1. cubic PbZrO3: PET-MAD-S 1.6 (machine-learned potential) unit cell volume (5 atoms) 71.82 Å³, volume per atom 14.36 Å³
2. La2Os4GaCu3C2 [I4mm, no. 107]: HSE06 conventional cell volume 372.7 Å³, number of atoms in the cell 24
3. CrNi3Se2S2 [Cmm2, no. 35]: SevenNet-l3i5 (machine-learned potential) volume of the conventional unit cell 285.6 Å³, number of atoms in the cell 16
4. Mg3ZnCd2S3Se3 [Cm, no. 8]: PET-OMAD-S (machine-learned potential) unit cell volume 584.5 Å³, number of formula units Z 2, volume per atom 24.35 Å³
5. Cr3SeBr7 [P3m1, no. 156]: r²SCAN+U+rVV10 volume of the conventional unit cell 279.9 Å³, number of atoms in the cell 11
6. CoTi6N4 [Cmcm]: r2SCAN conventional cell volume 478.3 Å³, number of atoms in the cell 44
7. Co2Hf2NbN5 [P2_1/m, no. 11]: r2SCAN cell volume (Z = 2) 213.0 Å³, volume per atom 10.65 Å³
8. Ti2OTe2 [I4/mmm, no. 139]: r2SCAN volume of the unit cell (Z = 2) 235.0 Å³